Formula & Space group & System & Method & Result \\
\hline
orthorhombic OsCl₄ & Cmmm, no. 65 & -1% biaxial strain parallel to (001) & HSE06+D3 & largest atomic spin magnetic moment 1.477 Bohr magnetons; strain energy 0.615 meV per atom; mean in-plane normal stress in the tension-positive convention -0.226 GPa \\
monoclinic RhKBr₄ & C2/c, no. 15 & - & r2SCAN+rVV10 & formation energy from the elements -1.0 eV per atom \\